Calculations on ZrNiCuSi2 [I-4m2] with LDA yield a formation energy from the elements of -0.76 eV/atom.

Calculations on YCoMnF7 [P21/c] with r2SCAN+U yield a formation energy from the elements of -3.38 eV/atom.

With BEEF-vdW, we obtain for tetragonal In₄Zn₂TiZr₅ [I4/mmm] a formation energy from the elements of -0.24 eV/atom.

With r2SCAN, we obtain for Th2ScB6C3 [P6/mmm] a formation energy from the elements of -0.67 eV/atom.

With r2SCAN, we obtain for tetragonal BiPd₂Ca₅ [I4/mcm] a formation energy from the elements of -0.72 eV/atom.

Calculations on monoclinic W₂TiO₈ [C2/m] with r2SCAN+rVV10 yield a formation energy from the elements of -2.55 eV/atom.

With HSE06, we obtain for orthorhombic Rh₃W [Pmmn] (remark: doubtful: it includes the strain energy of another functional's geometry) a formation energy from the elements of -0.34 eV/atom.

With r2SCAN, we obtain for LiScSi2O6 [C2/c] a formation energy from the elements of -3.17 eV/atom.

Calculations on triclinic C₁₆H₁₁F₃O [P1̄] with r2SCAN+rVV10 yield a formation energy from the elements of -0.27 eV/atom.

Calculations on orthorhombic CdK₂SiO₄ [Pca2₁] with r2SCAN+rVV10 yield a formation energy from the elements of -2.25 eV/atom.

With PET-OMat-S (machine-learned potential), we obtain for cubic IrV₆Ge [Pm3̄] a formation energy from the elements of -0.41 eV/atom.

Calculations on orthorhombic U₂PaO₆ [Immm] with r2SCAN+U yield a formation energy from the elements of -3.80 eV/atom.

Calculations on tetragonal ReAuO₄ [I4̄] with r2SCAN (remark: doubtful: it relaxed to a cell whose proportions differ from the given one's by over 8%) yield a formation energy from the elements of -1.00 eV/atom.

With r2SCAN, we obtain for monoclinic Ag₅Cu₂La₄ [P2/m] a formation energy from the elements of -0.21 eV/atom.

With r2SCAN, we obtain for BaAgIn [C2/m] a formation energy from the elements of -0.41 eV/atom.

With r2SCAN, we obtain for Ni15Al4Ge [P4/mmm] a formation energy from the elements of -0.39 eV/atom.